Calculated properties

crystal & space group & case & measured & functional & remark & result \\
\hline
Pt$_{3}$RhCu$_{2}$Al$_{6}$ & I4mm & -1% isotropic strain within the (001) plane & - & r²SCAN+D3(BJ) & - & atomic volume 13.4 Å^3/atom \\
SrPt5Ge2 & Immm & - & - & r²SCAN & - & density of states at the Fermi level with spin-orbit coupling 0.31 per eV per atom \\
Ba$_{2}$YScTe$_{5}$ & Cmc2$_{1}$ & - & - & HSE & - & calculated bandgap 1.57 eV \\
PdCr$_{2}$Te$_{4}$ & I4$_{1}$/amd & Pb atom occupying a Cr lattice site (PbCr), 1 out of 8 & - & HSE & - & density of electronic states g(E) within roughly 0.4 eV on either side of the Fermi level 0.365 states/eV per atom; DOS spin polarization near E$_{F}$ 3.18 %; total magnetic moment per cell 19.14 μ_B; maximum atom-resolved spin moment 3.383 μ_B \\
BaRhSnGe & P4/nmm & - & - & r²SCAN & - & spectral width of the indefinite-permittivity range 0.10 eV; mean imaginary part of the interband dielectric function from 800 to 2500 nm 18 \\
Sr2CrNbO6 & Fm-3m & (111) surface, ending in half a plane of Cr over SrO3 & - & r²SCAN+U & - & specific surface energy 1.81 J/m^2 \\
LaScNi2Si2 & P-3m1 & - & - & r²SCAN & - & a-axis resistivity at room temperature 29 μΩ·cm; c-axis resistivity at room temperature 42 μΩ·cm \\
ordered In$_{0.5}$Ga$_{0.5}$Te & R3m & temperature: 600, bands: hse06, carriers: electrons, doping: 19 & - & phonons at Γ and the response to a field (r²SCAN+rVV10) & - & static dielectric constant used in AMSET 10.6; effective PO phonon energy ħω_PO 22 meV \\
hydrogen on an interstitial interface site of an Er$_{3}$Si$_{5}$(0001) film on Si(111) & - & sheet concentration of 1.3×10¹⁴ atoms/cm² & - & HSE & an idealized interface; the same calculation in r2SCAN failed its lab check & ΔE (interstitial in Si bulk minus main interface site) 2.67 eV; energy at an interstitial site in the interface with respect to the main interfacial site 0.00 eV; energy difference, bulk interstitial in Er$_{3}$Si$_{5}$ minus principal interface site 0.68 eV \\
Fr$_{2}$NpS$_{4}$ & I4/mmm & - & - & r²SCAN+rVV10 & - & energy above the convex hull 67 meV atom⁻¹; theoretical density 5.74 g/cm^3; formation energy with SOC -1.404 eV/atom \\
spinel CdSc$_{2}$S$_{4}$ & - & - & optical gap = 2.3 eV (spinel, optical absorption) & HSE & - & calculated smallest direct band-gap energy E$_{g}$,dir 1.96 eV; bandgap calculated with spin–orbit coupling (SOC) 1.93 eV \\
Pb$_{2}$TmSbO$_{6}$ & R$\bar{3}$ & - & - & HSE & - & ε$_{inf}$ 5.00; refractive index 2.24; birefringence δ 0.005; reflectivity below the band gap 0.146; electronic polarizability volume 19.2 Å³ per formula unit \\